Be3(PO4)2 [C2/c] was studied in r²SCAN shifted to the HSE06 gap, where its refractive index at long wavelengths equals 1.60, its electronic permittivity equals 2.56, its refractive index at 589 nm equals 1.61, its birefringence at long wavelengths equals 0.020, its birefringence at 589 nm equals 0.021 and its Abbe number equals 100.
Within r2SCAN, NaTlCa2F8 [Pmmm, orthorhombic] is found to have a field gradient Vzz (Na) of -0.76 ×10²¹ V/m², a field gradient's asymmetry (Na) of 0.55, a quadrupole coupling size (Na) of 1.90 MHz, a highest NQR line (Na) of 0.997 MHz, a field gradient Vzz (Tl) of 14.3 ×10²¹ V/m² and a field gradient's asymmetry (Tl) of 0.43.